First-principles data

formula & symmetry & functional & remark & result \\
\hline
monoclinic LaWBO$_{6}$ & #4 & r²SCAN & - & unit-cell volume 230.9 Å³; number of formula units Z 2 \\
rhombohedral ordered Hf$_{0.5}$Zr$_{1.5}$C & #166 & r²SCAN & - & unit-cell volume (hexagonal axes) 619.2 Å³; number of atoms in the cell 36 \\
rhombohedral KCuCd$_{3}$S$_{4}$ & #160 & HSEsol & - & unit-cell volume (hexagonal axes, Z = 3) 624.5 Å³; volume per atom 23.13 Å³ \\
tetragonal Cs$_{3}$Ag$_{2}$Cl$_{2}$Br$_{3}$ & #139 & GGA-PBEsol & - & unit-cell volume (20 atoms) 710.3 Å³ \\
monoclinic TaMoV$_{2}$C$_{2}$ & #6 & PET-OMat-S (machine-learned potential) & - & unit-cell volume (Z = 1) 72.72 Å³; volume per atom 12.12 Å³ \\
TiV4 & Fmmm & GGA-PBEsol & - & unit-cell volume (20 atoms) 272.4 Å³ \\
Mg3Mn3Se4Te2 & P3m1 & r2SCAN+rVV10 & not the ground state & unit-cell volume (Z = 1) 333.9 Å³ \\
TiSn3S8 & R-3m & GGA-PBE & - & unit-cell volume (hexagonal axes, 36 atoms) 848.3 Å³ \\
orthorhombic BeZnS$_{2}$ & #31 & GGA-PBEsol & - & unit-cell volume (Z = 2) 132.1 Å³; volume per atom 16.51 Å³ \\
cubic PuNi$_{3}$ & #221 & r2SCAN-L & - & unit-cell volume 57.04 Å³; number of formula units Z 1; volume per atom 14.26 Å³ \\
orthorhombic CsAgMg$_{2}$Te$_{3}$ & #40 & r2SCAN+rVV10 & - & unit-cell volume (28 atoms) 994.3 Å³ \\
monoclinic strontium yttrium niobate (Sr$_{2}$YNbO$_{6}$) & #12 & HSE & - & unit-cell volume (20 atoms) 281.0 Å³; volume per atom 14.05 Å³ \\